## monoclinic Ag₂AlGaS₄ (C2, no. 5)
PBEsol results
remark: doubtful: it relaxed to a cell whose proportions differ from the given one's by over 8%
energy of mixing from AgGaS2 and AgAlS2 in the I-42d structure: 1.325 meV/atom